Simulation summary

tetragonal TlGaBr2F2 (P4/mmm)
functional: DFT (r2SCAN)
formation energy per atom: -1.8 eV per atom

orthorhombic ordered Sn0.5Ge0.5O2 (Cmmm), uniaxially strained by +0.75% along [010]
functional: WC
calculated energy band gap: 0.5 eV